Compound & Symmetry & Case & Theory & Remark & Result \\
\hline
triclinic Zn$_2$Nb$_2$Te$_5$ & P1, No. 1 & - & r²SCAN+rVV10 & - & heat of formation -0.48 eV per atom \\
tetragonal PuOs$_2$Ge$_2$ & I4/mmm, No. 139 & - & mBEEF & - & magnetic moment per atom 1.05 μB per atom \\
triclinic C$_{19}$H$_{17}$Cl$_2$PPd & P$\bar{1}$, No. 2 & - & HSE06 & - & theoretical minimum direct band gap 3.52 eV; theoretical fundamental gap including spin–orbit effects 3.43 eV \\
tetragonal Y$_4$HfN$_5$ & I4, No. 79 & (110) face, terminated by Y over N & r2SCAN & - & displacement of surface yttrium atoms away from the middle of the slab -0.11 Å \\
tetragonal BaAg$_3$Ge & I4mm, No. 107 & - & r2SCAN & - & partial DOS of Ba 5d states at E$_F$ per eV and Ba atom 0.50; partial DOS of Ag 4d states at E$_F$ per eV and Ag atom 0.055; partial DOS of Ge 4s states at E$_F$ per eV and Ge atom 0.073; partial DOS of Ge 4p states at E$_F$ per eV and Ge atom 0.58 \\
amorphous Y54Si27Ti12Hf7 oxide & - & - & r²SCAN+rVV10 & a learned potential made the glass & electronic dielectric constant 3.66; static dielectric constant 15.1 \\
Ca4HgBr8 & C2/m & - & HSE06 & - & theoretical VBM–CBM gap 4.29 eV \\
orthorhombic Zn$_7$P$_{10}$ & Fdd2, No. 43 & - & r2SCAN & - & number of 3d electrons per zinc atom in filled states 10; band center ε_3d − E$_{VBM}$ of occupied Zn states -6.82 eV; number of 3p electrons per phosphorus atom in filled states 4.0; band center ε_3p − E$_{VBM}$ of occupied P states -3.35 eV \\